Pb2SiAs in P-3m1; optB86b-vdW; unit cell volume (8 atoms) 217.4 Å³
InAg3 in Pmmm; GGA-PBEsol; unit cell volume 71.55 Å³; number of atoms in the cell 4
LiMgZnAlTe4 in I-4; r2SCAN+rVV10; unit cell volume 479.4 Å³; number of atoms in the cell 16; volume per atom 29.96 Å³
AcAl2 in P63/mmc; r²SCAN; unit cell volume (12 atoms) 294.0 Å³; volume per atom 24.50 Å³
Ag3Pd3GaO8 in C2/m; r²SCAN; unit cell volume (30 atoms) 412.8 Å³; volume per atom 13.76 Å³
AgBiO2 in C2/m; r²SCAN; unit cell volume (Z = 4) 295.4 Å³; volume per atom 18.46 Å³
Ta5Re in P4/mmm; HSEsol; unit cell volume 102.1 Å³; number of atoms in the cell 6
WRuZn in P4/nmm; r²SCAN; unit cell volume (Z = 2) 86.40 Å³
CaY6Au in P-6m2; GGA-PBE; unit cell volume (8 atoms) 241.8 Å³
Rb2PbF2I4 in I4/mmm; r²SCAN; unit cell volume 682.6 Å³; number of formula units Z 2
Sr4SbNBr2 in P2_1/m; r²SCAN; unit cell volume 507.1 Å³; number of formula units Z 2
Pd3Pb2S2 in C2/m; r²SCAN; unit cell volume (28 atoms) 591.9 Å³
Zr3InS in C2/m; r²SCAN; unit cell volume (Z = 4) 422.4 Å³
HfCrO5 in Pm; MACE-MPA-0 (machine-learned potential) (remark: doubtful: it relaxed to a cell whose proportions differ from the given one's by over 8%); unit cell volume (7 atoms) 92.59 Å³; volume per atom 13.23 Å³
chalcopyrite CuBS2; GGA-PBEsol; unit cell volume (16 atoms) 221.5 Å³
Au4Al in P213; MACE-MPA-0 (machine-learned potential); unit cell volume (Z = 4) 349.8 Å³